Computed values

crystal & space group & theory & remark & result \\
\hline
In4As3P & P-43m & r2SCAN+rVV10 & - & total magnetic moment 0.00 μB per formula unit \\
1T-zirconium(IV) sulfide & - & r2SCAN+rVV10 & - & total magnetic moment 0.00 μB/formula unit \\
CoPd₅ & R32, no. 155 & rSCAN & - & net moment per formula unit 3.93 μB \\
FeCoPtNi & P2/m, no. 10 & WC & another spin order may be lower & total spin moment 5.41 μB per formula unit \\
Rh₂Ni₇ & Fmmm, no. 69 & AM05 & another spin order may be lower & net moment per formula unit 6.18 μB \\
ScMg₂Ni & Cmcm, no. 63 & PBE & - & net magnetic moment 0.00 μB per formula unit \\
CoScSe & Pnma, no. 62 & r2SCAN+rVV10 & - & magnetic moment per formula unit 0.00 μB \\
MnZn₆CoN₂ & I4/mmm, no. 139 & PBEsol & doubtful; another spin order may be lower & net magnetisation per formula unit 1.17 μB \\
HoBeSi & P6₃/mmc, no. 194 & r2SCAN & 4f moments left out & net moment per formula unit 0.00 μB \\
LiAgPS3 & P-31m & r2SCAN+D4 & - & magnetic moment 0.00 μB/formula unit \\
LiRuAs₂O₆ & R3, no. 146 & HISS & not the ground state; doubtful & net magnetisation per formula unit 3.0 μB \\
FeCoNi₂ & Pmm2, no. 25 & PBEsol & another spin order may be lower & magnetic moment 5.52 μB/formula unit \\
AgZnSiO₂(BO₃) & I-4, no. 82 & PBEsol & - & total magnetic moment 0.00 μB per formula unit \\
K4NaCrO4 & Pmmn & r2SCAN & another spin order may be lower & magnetic moment 3.0 μB/formula unit \\
W₂₄Mo₇Si & Fm-3m, no. 225 & r2SCAN & - & net magnetisation per formula unit 0.00 μB \\
CoP3 & Im-3 & r2SCAN & - & magnetic moment 0.00 μB per formula unit \\